| Compound | Symmetry | Case | Method | Remark | Result |
|---|---|---|---|---|---|
| Sc5Pd4Al | - | (101)-oriented film, thickness ≈ 10 Å, indexed as {510} in the underlying cubic cell, Au substituted for the outermost Pd | r2SCAN | - | density of states within about 0.2 eV of the Fermi level 0.685 states/eV per atom |
| LiTiIrSn | F-43m, #216 | - | r2SCAN | - | electronic permittivity by r2SCAN 17.68 |
| TiCoGe | P63/mmc, #194 | constrained to the MnCoGe lattice | PET-OMat-S (machine-learned potential) | - | lowest optical phonon at the zone centre (negative if imaginary) 107.4 cm⁻¹ |
| InGa2As3 | Cc, #9 | - | r2SCAN+rVV10 | - | mean phonon frequency (In) 126 cm-1; mean phonon frequency (Ga) 173 cm-1; mean phonon frequency (As) 183 cm-1 |
| Mn2Pd3Pt | Cmmm, #65 | - | r2SCAN | - | permittivity at 633 nm (ε1) 1.0; permittivity at 633 nm (ε2) 28 |
| Ag(100) grown on tetragonal PbTiO3(100) | - | - | r2SCAN+rVV10 | this method failed a lab check: work of separation | work of separation 1.07 J/m² |
| RbAgHfSeS2 | P21/m, #11 | - | r2SCAN+rVV10 | - | hole mass (along b) 0.44 m_e; hole mass (along [101]) 1.3 m_e; hole mass (at 9° from [10−1]) 21 m_e |
| Hf2V3Si4 | P21/c, #14 | - | r2SCAN | - | bulk modulus 183 GPa |
| La5CTe4 | I4, #79 | - | r2SCAN+rVV10 | - | mean Bader charge (La) 1.52 e; mean Bader charge (C) -2.09 e; mean Bader charge (Te) -1.38 e |
| Y3Al2Ge4 | P-1, #2 | - | r2SCAN | - | wavelength (dip in reflectance) 420 nm; reflectance (dip in reflectance) 51 % |
| Mo3Zn2N | P4132 | - | r2SCAN | - | rms displacement along one axis at 298 K (Mo) 0.065 Å; rms displacement along one axis at 298 K (Zn) 0.070 Å; rms displacement along one axis at 298 K (N) 0.072 Å |
| Ba2Pd3PtSn4 | P-4m2, #115 | - | r2SCAN | - | absorption of a small sphere in water (400 to 700 nm) 33 μm²/μm³; absorption of a small sphere in water (700 to 1350 nm) 5.3 μm²/μm³ |